DFT results

We ran r2SCAN+U+rVV10 on Mn2Cl3F (C2/m) and found that its hole density-of-states effective mass is 6.6 m0, its valence-band effective DOS at 300 K is 4.2e+20 per cm³ and its E(VB) − E(VB−1) in the spin channel of the valence-band maximum is 0.09 eV.